Simulation summary

Compound & Space group & Method & Result \\
\hline
monoclinic NpNaRbCl5 & C2/c & r²SCAN+U & main component Vzz of the EFG tensor at Rb 4.09 ×10²¹ V/m²; EFG asymmetry parameter η at the Rb site 0.63; magnitude of e²qQ/h at the Rb site 13.2 MHz; highest Rb NQR frequency 7.01 MHz; main component Vzz of the EFG tensor at Na 0.58 ×10²¹ V/m²; EFG asymmetry parameter η at the Na site 0.04 \\
trigonal InCdIO6 & P-31c & r2SCAN & main component Vzz of the EFG tensor at Cd 0.52 ×10²¹ V/m²; EFG asymmetry parameter η at the Cd site 0.00; main component Vzz of the EFG tensor at In 8.64 ×10²¹ V/m²; EFG asymmetry parameter η at the In site 0.00; magnitude of e²qQ/h at the In site 161 MHz; highest In NQR frequency 26.9 MHz \\